First-principles data

NiLa4Ge2 (P21/m) by r²SCAN => cell volume V (Z = 2) 394.4 Å³
GaPtTa (F-43m) by PET-OMAD-S (machine-learned potential) => cell volume V (12 atoms) 215.6 Å³
B2 FeTi by GGA-PBE => cell volume V 25.67 Å³, number of atoms in the cell 2
SnHfN2 (Ima2) by GGA-PBEsol => cell volume V 265.4 Å³, number of formula units Z 4, volume per atom 16.59 Å³
AlCu3ScO6 (R3m) by MACE-MPA-0 (machine-learned potential) => cell volume V (hexagonal axes, 33 atoms) 372.3 Å³, volume per atom 11.28 Å³
GaPd2Mg (Fm-3m) by WC => cell volume V (Z = 4) 239.0 Å³
half-Heusler PtYSb by HSEsol => cell volume V 275.8 Å³, number of atoms in the cell 12
MnTe2 (Pa-3) by GGA-PBE (remark: doubtful) => cell volume V 311.3 Å³, number of atoms in the cell 12, volume per atom 25.94 Å³
Al2Ga2In3N7 (I-4m2) by r²SCAN => cell volume V 356.8 Å³, number of atoms in the cell 28
bcc Cr by r²SCAN+rVV10 => cell volume V 22.29 Å³, number of atoms in the cell 2
CuAuPt2 (P63/mmc) by GGA-PBEsol => cell volume V (8 atoms) 117.8 Å³, volume per atom 14.72 Å³
Ga5CoLa (P4/mmm) by GAM => cell volume V 131.8 Å³, number of atoms in the cell 7
C13H10Br2FNO (P-1) by r²SCAN+rVV10 => cell volume V 656.3 Å³, number of formula units Z 2, volume per atom 11.72 Å³
ReSi2 (I4/mmm) by GGA-PBE => cell volume V 79.98 Å³, number of formula units Z 2
HgLi4N2 (R-3m) by r²SCAN => cell volume V (hexagonal axes, 21 atoms) 230.3 Å³
HgGeSb2 (I-42d) by HSE06+D3 => cell volume V (Z = 4) 478.6 Å³